Computed values

Crystal & Symmetry & Case & Method & Remark & Thermopower at 300 K for a doping level of 1e+18 cm⁻³ [μV K⁻¹] & Thermopower at 300 K for a doping level of 1e+19 cm⁻³ [μV K⁻¹] & Thermopower at 300 K for a doping level of 1e+21 cm⁻³ [μV K⁻¹] \\
\hline
YTe2 & P4/nmm & valence-band holes & r²SCAN with spin–orbit coupling & The undoped crystal's own electrons and holes change the coefficient by 10 μV/K or more up to 10²⁰ per cm³ at 300 K, up to 10²¹ at 600 K and up to 10²¹ at 900 K, and the second set's often at heavier doping and lower temperature too. Those values hang on the overlap, and on giving electrons and holes the same relaxation time. r2SCAN can close a real gap & 1 & 1 & 0 \\